DFT results

- YScS3 [Pnma]: r²SCAN lattice vibrational free energy at 50 K 39 meV per atom, lattice vibrational free energy at 100 K 36 meV per atom, lattice vibrational free energy at 200 K 21 meV per atom, lattice vibrational free energy at 298 K -4 meV per atom, lattice vibrational free energy at 600 K -123 meV per atom, lattice vibrational free energy at 1000 K -339 meV per atom
- Ti5MnCo6 [Immm]: r²SCAN elastic shear modulus 97 GPa, modulus of elasticity in tension 243 GPa
- rubidium metaborate (RbBO2) [R-3c], n-type carriers: HSE06+SOC largest ratio of power factor to scattering time at 300 K 3.1 ×10¹⁰ W/(m K² s), largest ratio of power factor to scattering time at 600 K 8.6 ×10¹⁰ W/(m K² s), largest ratio of power factor to scattering time at 900 K 15 ×10¹⁰ W/(m K² s)
- CaTa gate on ZrO2: r2SCAN with HSE06 band edges (remark: a learned potential made the glass; doubtful) Schottky barrier to the valence band 4.346 eV
- InGa2As3 [Cc], p-type carriers: HSE06+SOC thermopower S with 1e+18 carriers/cm³ at 600 K 544 uV/K, thermopower S with 1e+19 carriers/cm³ at 600 K 348 uV/K, thermopower S with 1e+20 carriers/cm³ at 600 K 175 uV/K, thermopower S with 1e+21 carriers/cm³ at 600 K 72 uV/K
- anatase (titania), aluminum–magnesium complex (AlTi–MgTi): HSE (remark: the host may rearrange around Al_Ti–Mg_Ti(+1); a lower state of Al_Ti–Mg_Ti(+1) may be missing; the host may rearrange around Al_Ti–Mg_Ti(0)) transition level ε(+/0) measured from the VBM 0.92 eV, donor ionization energy (+/0) 2.73 eV
- Mg3S2Se [Cm]: PET-MAD-S 1.6 (machine-learned potential) V/N 23.9 Å3/atom
- Y3Ga5TiO14 [P321]: r2SCAN+SOC valence-band spin-splitting energy 2 meV, spin splitting of the conduction band 0.00 meV
- B2Si2O7/4H-SiC: r2SCAN with hybrid band edges (remark: a learned potential made the glass) valence-band offset ΔEv (barrier for holes from 4H-SiC into B2Si2O7) 3.477 eV
- SrFe2B6 [Immm]: r²SCAN density of states at the Fermi level 0.22 per eV per atom
- CaV2O4 [Fddd]: r2SCAN+U E_above_hull 77 meV per atom, volumetric mass density 4.07 g/cm³
- VCr5Ga2 [P-4m2]: r²SCAN volumetric mass density 7.74 g/cm³
- TiV2As3 [Pmc2_1]: r²SCAN principal EFG component Vzz at the Ti site 1.77 ×10²¹ V/m², Ti quadrupolar asymmetry parameter ηQ 0.62, abs(CQ) for Ti 10.6 MHz, highest NQR transition frequency for Ti 2.18 MHz
- Zr2BBi [P63/mmc]: r²SCAN V/N 19.9 Å3/atom
- La2SF4 [R-3m]: r²SCAN Pugh's ratio B/G 2.31, longitudinal sound velocity 5.39 km s⁻¹, sound velocity vT (shear mode) 2.82 km s⁻¹, average sound velocity 3.16 km s⁻¹, Debye temp. 371 K, minimum lattice thermal conductivity 0.96 W/(m·K)
- Sm2SbO2 [I4/mmm]: HSE N(E) within ~0.2 eV of EF 0.133 states/eV per atom, spin polarization around the Fermi energy 7.22 %, maximum site-projected spin moment 4.894 μ_B